DFT results

[r2SCAN meta-GGA] NbV5In2 (P-4m2): incompressibility = 117 GPa
[r2SCAN meta-GGA] SrGe2F11 (Ima2): net magnetic moment μ = 0.00 μB per atom